Computed values

compound	space group	system	theory	remark	result	measured
Ba7HfTi6O21	R3	-	r2SCAN meta-GGA	-	electronic contribution to the dielectric constant 5.17; frequency of the softest optical mode at the Brillouin-zone center 97 cm-1; max. Gamma-point phonon frequency (incl. LO/TO splitting) 773 cm-1; average polar-mode frequency ⟨ω⟩ 199 cm-1	-
Na4CmO4	C2/m	-	r2SCAN meta-GGA	-	b-axis hole effective mass 1.4 mₑ; hole effective mass at 5° from the a axis 14 mₑ	-
Pm-3m TiIr3(111) on R-3m Sr3V2O8(0001)	-	-	r2SCAN+rVV10 with HSE06 band edges	this method failed a lab check: a barrier's change between two metals on one substrate	electron barrier height 1.11 eV; hole barrier height 4.12 eV	-
YZnInSe3	Cmcm	electrons	r2SCAN + SOC	-	S at carrier concentration 1e+18 cm⁻³ and T = 300 K -637 μV/K; S at carrier concentration 1e+19 cm⁻³ and T = 300 K -440 μV/K; S at carrier concentration 1e+20 cm⁻³ and T = 300 K -250 μV/K; S at carrier concentration 1e+21 cm⁻³ and T = 300 K -94 μV/K	-
Fe2SiGe	P4/mmm	-	PET-OMat-S (machine-learned potential)	-	elastic modulus C44 74.81 GPa; isotropic Poisson ratio (VRH) 0.311; polycrystalline longitudinal elastic wave velocity vl 6.510 km s⁻¹; polycrystalline transverse sound velocity 3.407 km s⁻¹; ΘD (elastic) 506.6 K	-
orthorhombic GeS(001)/HfO2(010) (Pbca) interface	-	-	r2SCAN+rVV10 with HSE06 band edges	-	valence-band edge of GeS above that of HfO2 3.27 eV; conduction-band edge of GeS above that of HfO2 -1.05 eV	-
alpha-Al2O3	-	ruthenium at an interstitial site	r2SCAN with HSE06 band edges	further charges may be stable	(+/0) thermodynamic transition level above the valence band edge 6.34 eV; donor ionization energy (+/0) 1.76 eV; (0/2−) thermodynamic transition level above the valence band edge 6.57 eV; (0/2−) thermodynamic transition level below the conduction band edge 1.52 eV	-
Cu2SnS3	Cc	-	vdW-DF2	without LO-TO splitting	highest phonon wavenumber at q = 0 (without LO–TO splitting) 291 cm-1	-
cubic MnZrF6	-	-	r2SCAN+U	-	energy above the ground-state hull 17 meV per atom; ρ 3.08 g/cc	density = 3.177 g/cm³ (cubic, ordered ReO3 type, X-ray density)
YGaTe2	R-3m	-	HSE06+D3	-	ρ 5.90 g/cc; energy relative to competing phases 81 meV per atom	-
B6PBi3Sb2	P3m1	+0.8% uniaxial deformation along [1-100]	HSEsol	-	computed Eg^dir 0.382 eV	-
TmOs2	P63/mmc	-	r2SCAN meta-GGA	-	ρ 17.46 g/cc; energy relative to competing phases -255 meV per atom; electronic DOS g(EF) 1.01 per eV per atom	-
Rb2AgSbS4	P21/c	-	HSE06 hybrid DFT	-	computed minimum direct energy gap 2.60 eV; computed Eg^SOC 2.60 eV; computed lowest direct energy gap with spin–orbit effects 2.60 eV	-
Ba2VN3	Cmce	vacant vanadium site	HSE06 hybrid DFT	-	(3+/+) thermodynamic transition level above the valence band edge 0.69 eV; (3+/+) thermodynamic transition level below the conduction band edge 1.71 eV; (+/0) thermodynamic transition level above the valence band edge 1.64 eV; donor ionization energy (+/0) 0.76 eV	-
Na3AgO2	Ibam	native sodium interstitial	r2SCAN with HSE06 band edges	-	(+/0) thermodynamic transition level above the valence band edge 2.08 eV; donor ionization energy (+/0) 0.20 eV	-
Na2TbTmSe4	P2/m	-	r2SCAN+rVV10	-	electron mass parallel to the b-axis 0.45 mₑ; electron mass parallel to the a-axis 0.47 mₑ; out-of-plane (⊥ ab) electron effective mass m* 0.70 mₑ	-
CdHg3ZnS5	R3m	under 1 GPa pressure	r2SCAN meta-GGA	-	change in cell volume -1.555 %	-
Al4SbAs3	P-43m	vacant antimony site	r2SCAN+rVV10 with HSE06 band edges	further charges may be stable	ZPL energy for hole capture by the -1 charge state 0.93 eV; relaxation energy E_rel (hole capture, initial charge -1) 0.40 eV; ⟨ħω⟩ (h⁺ capture, initial q = -1) 26 meV; lower limit of the Huang-Rhys parameter for hole capture at q = -1 15.4; ΔEb (classical, nonradiative hole capture, q = -1) 0.18 eV; emission maximum assuming radiative hole capture by a center of charge -1 0.54 eV	-
AlWO4	C2/m	interstitial aluminum (Al_i) diffusion, ion charge: 3, path: the easiest	HSE06 on a learned potential's paths	-	activation energy for migration 0.50 eV	-
NiSi(001)/Si(001) interface with interstitial Cl	-	1.12×10¹⁴ atoms/cm²	HSE06 hybrid DFT	another sort of site lies lower; an idealized interface; the same calculation in r2SCAN failed its lab check	electron injection barrier at the contact 0.75 eV; p-type Schottky barrier height 0.40 eV	-
Mg14NbSb	Amm2	-	r2SCAN meta-GGA	-	shortest Mg–Mg distance 3.06 Å; dNN(Mg–Nb) 3.10 Å; dNN(Nb–Sb) 3.12 Å	-
RbPbTiCl6	P1	-	r2SCAN+U+rVV10	-	NV (300 K) 4.8e+20 cm^-3; splitting between the top valence band and the next same-spin band 1.47 eV; magnitude of the VBM offset between spin channels 1.52 eV	-
Sr3NiOs2O9	P-3m1	-	r2SCAN+U	-	mean Bader atomic volume of strontium 15.9 Å^3; mean Bader atomic volume of nickel 8.1 Å^3; mean Bader atomic volume of osmium 10.3 Å^3; mean Bader atomic volume of oxygen 12.0 Å^3	-
GaAlSb2	R3m	holes	r2SCAN + SOC	The undoped crystal's own electrons and holes change the coefficient by 10 μV/K or more up to 10¹⁸ per cm³ at 600 K and up to 10¹⁹ at 900 K, and the second set's often at heavier doping and lower temperature too. Those values hang on the gap, and on giving electrons and holes the same relaxation time. r2SCAN usually makes a gap too narrow. HSE06 gives these bands a gap of 0.81 eV	S at carrier concentration 1e+18 cm⁻³ and T = 300 K 410 μV/K; S at carrier concentration 1e+19 cm⁻³ and T = 300 K 219 μV/K; S at carrier concentration 1e+20 cm⁻³ and T = 300 K 77 μV/K; S at carrier concentration 1e+21 cm⁻³ and T = 300 K 27 μV/K	-